DFT results

Q: What does r2SCAN+U shifted to the HSE06 gap give for ZnMnRuO6 (P42nm)?
A: The index of refraction at 589 nm for light polarized perpendicular to the c-axis is 4.04 and the refractive index nc at 589 nm is 3.58.

Task: estimate the r2SCAN shifted to the HSE06 gap result for rhombohedral ZnBeSe2 (R3m).
Answer: index of refraction at 589 nm for light polarized perpendicular to the c-axis 2.49 and refractive index nc at 589 nm 2.53

Task: estimate the r2SCAN shifted to the HSE06 gap result for monoclinic BaB2O3(OH)2 (P2/c).
Answer: nb(589 nm) 1.67, index of refraction at 589 nm approximately perpendicular to the bc-plane 1.67 and principal index of refraction at λ = 589 nm with vibration direction 9° from c 1.69

Q: What does r2SCAN+rVV10 shifted to the HSE06 gap give for monoclinic C5H9BCl3CuNO3 (Cc)?
A: The nb(589 nm) is 1.66, the principal refractive index at 589 nm (4° from a) is 1.78 and the refractive index (589 nm, nearly ⊥ ab plane) is 1.80.

Task: estimate the r2SCAN shifted to the HSE06 gap result for Y2ScAlO6 (P21/c).
Answer: refractive index (589 nm, nearly ⊥ ab plane) 1.96, nb(589 nm) 1.99 and principal refractive index at 589 nm (6° from a) 2.00

Q: What does r2SCAN shifted to the HSE06 gap give for orthorhombic Rb2TiO3 (Cmcm)?
A: The na(589 nm) is 1.79, the nb(589 nm) is 1.86 and the refractive index nc at 589 nm is 1.85.

Q: What does r2SCAN+rVV10 shifted to the HSE06 gap give for monoclinic KAgZrTe3 (P21/m)?
A: The principal refractive index at 589 nm (14° from a) is 3.17, the nb(589 nm) is 3.40 and the principal index of refraction at λ = 589 nm with vibration direction 34° from c is 4.31.

Task: estimate the r2SCAN+rVV10 shifted to the HSE06 gap result for orthorhombic BaZrTe3 (Pnma).
Answer: na(589 nm) 3.47, nb(589 nm) 4.74 and refractive index nc at 589 nm 3.69

Q: What does r2SCAN+rVV10 shifted to the HSE06 gap give for Ca3GeSe4 (Pmm2)?
A: The na(589 nm) is 3.42, the nb(589 nm) is 2.88 and the refractive index nc at 589 nm is 2.99.

Task: estimate the r2SCAN+rVV10 shifted to the HSE06 gap result for triclinic CsNpTiS4 (P-1).
Answer: principal index of refraction at λ = 589 nm with vibration direction 30° from c 2.31, 589 nm refractive index along an indicatrix axis inclined at 30° to b 2.55 and principal refractive index at 589 nm (14° from a) 2.70

Task: estimate the r2SCAN+U shifted to the HSE06 gap result for monoclinic Na2Co2TeO6.
Answer: n(589 nm, E ⊥ ab) 1.77, principal refractive index at 589 nm (7° from a) 1.91 and 589 nm refractive index along an indicatrix axis inclined at 7° to b 1.92

Q: What does r2SCAN shifted to the HSE06 gap give for orthorhombic AgNO3 (Pbca)?
A: The na(589 nm) is 1.84, the nb(589 nm) is 1.79 and the refractive index nc at 589 nm is 1.94.
In the lab, it shows a refractive index of 1.729 (at 589 nm).

Q: What does r2SCAN shifted to the HSE06 gap give for triclinic Li6Pd2O7 (P-1)?
A: The principal index of refraction at λ = 589 nm with vibration direction 4° from c is 2.47, the 589 nm refractive index along an indicatrix axis inclined at 29° to b is 2.59 and the principal refractive index at 589 nm (35° from a) is 2.86.

Q: What does r2SCAN shifted to the HSE06 gap+SOC give for Li2AgBiF6 (R3)?
A: The index of refraction at 589 nm for light polarized perpendicular to the c-axis is 1.74 and the refractive index nc at 589 nm is 1.71.

Q: What does r2SCAN+rVV10 shifted to the HSE06 gap give for triclinic C21H12ClN3O (P-1)?
A: The principal refractive index at 589 nm (43° from a) is 1.70, the 589 nm refractive index along an indicatrix axis inclined at 33° to b is 1.98 and the principal index of refraction at λ = 589 nm with vibration direction 47° from c is 2.21.

Task: estimate the r2SCAN shifted to the HSE06 gap result for NASICON Na4Zr2Si3O12.
Answer: index of refraction at 589 nm for light polarized perpendicular to the c-axis 1.71 and refractive index nc at 589 nm 1.68
As measured, Na4Zr2Si3O12 (R-3c) has a refractive index of 1.715 (hexagonal, at 589 nm, in the basal plane) and a refractive index of 1.692 (hexagonal, at 589 nm, along c).

Q: What does r2SCAN shifted to the HSE06 gap give for RaPd2S4 (P21/m)?
A: The n(589 nm, E ⊥ ab) is 3.27, the nb(589 nm) is 3.45 and the na(589 nm) is 3.81.

Task: estimate the r2SCAN+U shifted to the HSE06 gap result for CaU2O6 (Immm).
Answer: na(589 nm) 2.19, nb(589 nm) 2.36 and refractive index nc at 589 nm 2.44

Q: What does r2SCAN+rVV10 shifted to the HSE06 gap give for monoclinic Sb3AsS6 (P21/m)?
A: The principal index of refraction at λ = 589 nm with vibration direction 16° from c is 3.18, the principal refractive index at 589 nm (28° from a) is 4.12 and the nb(589 nm) is 4.19.

Q: What does r2SCAN+U shifted to the HSE06 gap give for trigonal NaCeSnCl6 (P-31c)?
A: The index of refraction at 589 nm for light polarized perpendicular to the c-axis is 1.79 and the refractive index nc at 589 nm is 1.77.

Q: What does r2SCAN shifted to the HSE06 gap give for rhombohedral Rb2SrCr2O8 (R-3m)?
A: The index of refraction at 589 nm for light polarized perpendicular to the c-axis is 1.99 and the refractive index nc at 589 nm is 1.98.

Q: What does r2SCAN+U shifted to the HSE06 gap give for triclinic V6O7F5 (P1)?
A: The principal index of refraction at λ = 589 nm with vibration direction 34° from c is 2.58, the principal refractive index at 589 nm (31° from a) is 2.74 and the 589 nm refractive index along an indicatrix axis inclined at 51° to b is 3.12.

Q: What does r2SCAN+rVV10 shifted to the HSE06 gap give for orthorhombic Ag3At2Cl (Imm2)?
A: The na(589 nm) is 2.79, the nb(589 nm) is 2.84 and the refractive index nc at 589 nm is 2.67.

Q: What does r2SCAN+rVV10 shifted to the HSE06 gap give for trigonal RbPuSnI6 (P312)?
A: The index of refraction at 589 nm for light polarized perpendicular to the c-axis is 2.11 and the refractive index nc at 589 nm is 2.04.

Q: What does r2SCAN shifted to the HSE06 gap give for hexagonal Ca5(PO4)3Br (P63/m)?
A: The index of refraction at 589 nm for light polarized perpendicular to the c-axis is 1.73 and the refractive index nc at 589 nm is 1.75.
When Ca5(PO4)3Br (P63/m) is measured, the refractive index is 1.682 (apatite, at 589 nm, in the basal plane) and the refractive index is 1.694 (apatite, at 589 nm, along c).

Q: What does r2SCAN shifted to the HSE06 gap give for monoclinic RbScCr2O8 (C2/m)?
A: The index of refraction at 589 nm approximately perpendicular to the bc-plane is 2.00, the principal index of refraction at λ = 589 nm with vibration direction 7° from c is 2.03 and the nb(589 nm) is 2.03.

Q: What does r2SCAN+rVV10 shifted to the HSE06 gap give for rhombohedral KHI (R3m)?
A: The index of refraction at 589 nm for light polarized perpendicular to the c-axis is 1.77 and the refractive index nc at 589 nm is 1.78.

Task: estimate the r2SCAN+U shifted to the HSE06 gap result for triclinic CuMn2(PO4)3 (P-1).
Answer: principal index of refraction at λ = 589 nm with vibration direction 51° from c 1.97, 589 nm refractive index along an indicatrix axis inclined at 17° to b 2.05 and principal refractive index at 589 nm (29° from a) 2.10

Task: estimate the r2SCAN+rVV10 shifted to the HSE06 gap result for triclinic C2H6AuO2PS2 (P-1).
Answer: index of refraction at 589 nm approximately perpendicular to the bc-plane 1.91, 589 nm refractive index along an indicatrix axis inclined at 18° to b 1.98 and principal index of refraction at λ = 589 nm with vibration direction 5° from c 2.26

Q: What does r2SCAN+rVV10 shifted to the HSE06 gap give for monoclinic C7H8O4 (P21/c)?
A: The refractive index nc at 589 nm is 1.56, the nb(589 nm) is 1.65 and the refractive index at 589 nm normal to the bc plane is 1.69.

Task: estimate the r2SCAN+rVV10 shifted to the HSE06 gap result for C18H10Br2N2O4 (P21/c).
Answer: nb(589 nm) 1.99, principal refractive index at 589 nm (30° from a) 2.23 and principal index of refraction at λ = 589 nm with vibration direction 53° from c 2.55

Task: estimate the r2SCAN shifted to the HSE06 gap result for monoclinic KSeO2Cl (P21/m).
Answer: principal index of refraction at λ = 589 nm with vibration direction 4° from c 1.68, nb(589 nm) 1.82 and index of refraction at 589 nm approximately perpendicular to the bc-plane 2.53